First-principles data

Formula, Space group, Functional, Result
InAg2BSe4, "I-4, No. 82", PBEsol, unit cell volume (16 atoms) 364.8 Å³
TiZrTa2Si2, I4mm, HSE06, cell volume V 207.4 Å³; number of formula units Z 2
ordered Ba0.5Sr0.5CaSn, "Pmn21, No. 31", HSE06, unit cell volume 442.1 Å³; number of atoms in the cell 12; volume per atom 36.84 Å³
TiHfB4, "Immm, No. 71", PET-OMAD-S (machine-learned potential), unit cell volume 109.5 Å³; number of formula units Z 2
Ti3MoC4, "I4/mmm, No. 139", PET-MAD-S 1.6 (machine-learned potential), cell volume 162.8 Å³; number of atoms in the cell 16; volume per atom 10.18 Å³
cubic lead hafnate, "Pm-3m, No. 221", PBEsol, unit cell volume (5 atoms) 70.22 Å³
Ga4Bi2O9, "Pbam, No. 55", r2SCAN, conventional cell volume 390.9 Å³; number of atoms in the cell 30; volume per atom 13.03 Å³
TcBa2O4, "I4/mmm, No. 139", SevenNet-l3i5 (machine-learned potential), unit cell volume (14 atoms) 224.7 Å³
body-centered cubic sodium, -, PBEsol, cell volume (2 atoms) 71.67 Å³
BiAlPt2ZrHf, "I-4, No. 82", PBEsol, unit cell volume 501.2 Å³; number of atoms in the cell 24
InBNSb, "R3m, No. 160", r2SCAN, unit cell volume (hexagonal axes) 207.9 Å³; number of formula units Z 3; volume per atom 17.32 Å³
BaSe2 (barium diselenide), "I4/mmm, No. 139", r2SCAN+rVV10, volume of the unit cell 194.3 Å³; number of atoms in the cell 6